Calculated properties

1. Ho2 Ni1 Sn6 in Cmmm: DFT-r2SCAN mean Bader basin volume V$_{Bader}$ of Ho 18.0 Å^3, mean Bader basin volume V$_{Bader}$ of Ni 15.0 Å^3, mean Bader basin volume V$_{Bader}$ of Sn 27.3 Å^3
2. Be1 O2 Zn1 in I-42d, (101)-oriented surface, terminated by half a layer of O over Zn: DFT-r2SCAN change in distance of the outermost O atoms from the slab midplane on relaxation -0.03 angstrom
3. Cs1 P1 S5 V1 in P-1: r2SCAN+rVV10 K$_0$ 13 GPa
4. S1 Sb2 Te2 in R-3m, holes: r2SCAN + SOC (remark: The undoped crystal's own electrons and holes change the coefficient by 10 μV/K or more up to 10¹⁸ per cm³ at 300 K, up to 10¹⁹ at 600 K and up to 10¹⁹ at 900 K, and the second set's often at heavier doping and lower temperature too. Those values hang on the gap, and on giving electrons and holes the same relaxation time. r2SCAN usually makes a gap too narrow. HSE06 gives these bands a gap of 0.15 eV) maximum power factor divided by relaxation time at 300 K with a Seebeck coefficient magnitude of at least 100 μV/K 18 ×10¹⁰ W/(m K² s)
5. Al6 Cu1 Pt1 in P4/mmm, under 3 GPa pressure: PET-OMat-S (machine-learned potential) average volume per atom 14.8 Å³/atom
6. B4 Ce1 in P4/mbm: rev-vdW-DF2 lattice parameter a 7.163 angstrom, c-axis lattice parameter 4.067 angstrom; vs expt.: a = 7.205, c = 4.091 Å (tetragonal)
7. FeScIrO6 in P-31c: r2SCAN+U (remark: without LO-TO splitting) highest phonon wavenumber at q = 0 (without LO–TO splitting) 703 cm⁻¹
8. Ag1 Ba1 Er1 S3 in C2/m: DFT-HSE06 mass density 5.76 g/cm^3, E$_{hull}$ (compound itself excluded from the hull) 11 meV per atom
9. Cd$_{0.5}$Zn$_{0.5}$Se/Cd$_{0.1875}$Mg$_{0.8125}$S$_{0.5}$Se$_{0.5}$ interface on a (001) Zn$_{0.625}$Cd$_{0.375}$Se substrate: HSE06 + SOC electron barrier from Cd0.5Zn0.5Se into Cd0.1875Mg0.8125S0.5Se0.5 0.671 eV, hole barrier from Cd0.5Zn0.5Se into Cd0.1875Mg0.8125S0.5Se0.5 0.927 eV, calculated band gap E$_g$ of Cd0.5Zn0.5Se 1.74 eV, calculated band gap E$_g$ of Cd$_{0.1875}$Mg$_{0.8125}$S$_{0.5}$Se$_{0.5}$ 3.34 eV
10. Al1 Ca2 Zn2 in C2/m: DFT-r2SCAN average volume per atom 23.4 Å³/atom
11. Sc6 Te2 Zn1 in P-62m, (10-10)-oriented surface, t$_{film}$ = 13.3 Å: DFT (LDA) (remark: doubtful: it includes the strain energy of another functional's geometry) surface energy γ 1.08 J m⁻²
12. double perovskite Sr$_2$CoUO$_6$, temperature: 300 K: r2SCAN+U cubic anharmonic force as a percentage of the harmonic force at classical thermal displacements 14, 100 × τ$_{4ph}$⁻¹/τ$_{total}$⁻¹ for heat-carrying modes 7, wave-like tunneling share of κ$_L$ in percent 14
13. MoP in Pnma: DFT-r2SCAN g(E$_F$) 0.47 per eV per atom
14. C$_{22}$H$_{24}$O$_6$S$_2$ in P-1: DFT-r2SCAN r²SCAN bandgap excluding SOC 3.54 eV
15. Mn2ZrO6 in P42/mnm: DFT-r2SCAN average volume per atom 10.4 Å³/atom
16. Ag3 As1 O4 in C2/c, holes: r2SCAN + SOC (remark: The undoped crystal's own electrons and holes change the coefficient by 10 μV/K or more up to 10¹⁹ per cm³ at 600 K and up to 10²⁰ at 900 K, and the second set's often at heavier doping and lower temperature too. Those values, of which some even have their sign reversed, hang on the gap, and on giving electrons and holes the same relaxation time. r2SCAN usually makes a gap too narrow. HSE06 gives these bands a gap of 1.28 eV) thermopower at 300 K for a doping level of 1e+18 cm⁻³ 630 μV K⁻¹, thermopower at 300 K for a doping level of 1e+19 cm⁻³ 441 μV K⁻¹, thermopower at 300 K for a doping level of 1e+20 cm⁻³ 249 μV K⁻¹, thermopower at 300 K for a doping level of 1e+21 cm⁻³ 86 μV K⁻¹
17. La1 Mo1 O6 Ra2 in Fm-3m: DFT-r2SCAN K$_0$ 134 GPa
18. C$_8$H$_2$Cu$_2$N$_{12}$O in C2/c: r2SCAN+rVV10 mean Bader basin volume V$_{Bader}$ of Cu 9.3 Å^3, mean Bader basin volume V$_{Bader}$ of C 7.1 Å^3, mean Bader basin volume V$_{Bader}$ of O 15.7 Å^3, mean Bader basin volume V$_{Bader}$ of N 18.1 Å^3, mean Bader basin volume V$_{Bader}$ of H 2.1 Å^3
19. YPd4Pt in C2/m: DFT-r2SCAN g(E$_F$) 0.41 per eV per atom
20. Al1 Cr1 O3 in R-3: r2SCAN+U highest lattice vibrational frequency 801 cm⁻¹, highest zone-centre LO frequency 788 cm⁻¹, mean vibrational frequency 463 cm⁻¹, θ$_D$ (from mean phonon frequency) 887 K, largest phonon DOS gap 0 cm⁻¹, vibrational zero-point energy 86.0 meV per atom
21. Au2 Pt1 Zn3 in P4/mmm: DFT-r2SCAN Pt 5d partial density of states at the Fermi level per eV per Pt atom 0.35, Au 5d partial density of states at the Fermi level per eV per Au atom 0.075, Zn 3d partial density of states at the Fermi level per eV per Zn atom 0.006
22. Al3 La2 Si2 in C2/m: DFT-r2SCAN formation enthalpy -0.50 eV/atom
23. an amorphous solid of 30.0% Li2O, 70.0% GeO2 by moles: r2SCAN+rVV10 (remark: a learned potential made the glass) ε$_∞$ 2.90, ε$_s$ 8.44
24. Cu2 La1 O4 Sb2 Se2 in I4/mmm: r2SCAN+rVV10 ρλ along the worst axis 414 ×10⁻¹⁶ Ω m²